DFT results

| Formula | Space group | Functional | Bulk modulus B [GPa] |
|---|---|---|---|
| KLi₂AgI₄ | No. 39 | hybrid DFT (HSE06) | 14 |
| BeZn₃SeTe₃ | No. 25 | DFT (PBEsol) | 55 |
| Mg₃PdCu | No. 63 | r²SCAN+rVV10 | 70 |
| Mg3O(OH)4 | P-3m1 | r²SCAN+rVV10 | 67 |
| Mn₃CAs | No. 63 | DFT (r2SCAN) | 95 |
| Ba₂SrHf₂O₇ | No. 139 | DFT (r2SCAN) | 135 |
| DyTaN₂ | No. 194 | DFT (r2SCAN) | 266 |
| C6H12MgO14P2 | P-1 | r²SCAN+rVV10 | 28 |
| CaOBr | C2/m | PET-MAD-S 1.6 (machine-learned potential) | 22 |
| Ca₅Au₂In | No. 140 | DFT (r2SCAN) | 37 |
| ScNiAs | No. 62 | r²SCAN+rVV10 | 143 |
| Y2CrO6 | I-42m | r²SCAN+U | 133 |
| MoPdNi₂Ge₂ | No. 99 | DFT (PBEsol) | 203 |
| Ti₅TaN₆ | No. 12 | DFT (r2SCAN) | 303 |
| SrLa₂Y₅NiBi₆S₂ | No. 186 | r²SCAN+rVV10 | 64 |
| Sc₁₂Ni₆Au | No. 204 | DFT (r2SCAN) | 83 |